Computed values

1. Ba(OH)Cl·4H₂O (#2): r2SCAN+rVV10 unit-cell volume (Z = 2) 338.2 Å³